Simulation summary

According to r2SCAN+rVV10, C7H12N2O3 in P-1, No. 2 has an energy above hull of 149 meV/atom, a cohesive energy of 4.55 eV/atom and a density of 1.44 g/cm³.

At the DFT (r2SCAN) level, Ca8PdN4 in F-43m, No. 216 shows an energy above hull of 82 meV/atom, a cohesive energy of 3.88 eV/atom and a density of 2.75 g/cm³.

At the r2SCAN+rVV10 level, C14H12Cl2O2 in P-1, No. 2 shows an energy above hull of 218 meV/atom, a cohesive energy of 4.98 eV/atom and a density of 1.56 g/cm³.

According to r2SCAN+U, Rb3SrMn2F9 in P-3m1, No. 164 has an energy above hull of 32 meV/atom and a density of 4.07 g/cm³.

According to r2SCAN+rVV10, RaGaSnH in P3m1, No. 156 has an energy above hull of 0.0 meV/atom, a cohesive energy of 3.20 eV/atom, a density of 6.83 g/cm³ and a formation energy with spin-orbit coupling of -0.574 eV/atom.

At the r2SCAN+rVV10 level, Na5BaTaP4 in Cc, No. 9 shows an energy above hull of 21 meV/atom, a cohesive energy of 3.50 eV/atom, a density of 3.27 g/cm³ and a formation energy with spin-orbit coupling of -0.732 eV/atom.

According to r2SCAN+U, Sr5Mn4O10(CO3) in Pm, No. 6 has an energy above hull of 8 meV/atom and a density of 4.96 g/cm³.

At the r2SCAN+U+rVV10 level, KScVCl6 in P-31c shows an energy above hull of 6 meV/atom and a density of 2.37 g/cm³.

At the DFT (r2SCAN) level, V3Ni5Sb5 in C2, No. 5 shows an energy above hull of 0.0 meV/atom, a cohesive energy of 4.11 eV/atom, a density of 7.40 g/cm³ and a formation energy with spin-orbit coupling of -0.256 eV/atom.

According to DFT (r2SCAN), Cs2PaF7 in C2/c has an energy above hull of 0.0 meV/atom, a cohesive energy of 5.16 eV/atom, a density of 5.67 g/cm³ and a formation energy with spin-orbit coupling of -3.782 eV/atom.

At the r2SCAN+U level, Sr3GdCoO6 in R-3c, No. 167 shows an energy above hull of 0.0 meV/atom and a density of 6.24 g/cm³.

According to DFT (r2SCAN), SrHf7O15 in P1, No. 1 has an energy above hull of 79 meV/atom, a cohesive energy of 7.56 eV/atom, a density of 9.49 g/cm³ and a formation energy with spin-orbit coupling of -3.685 eV/atom.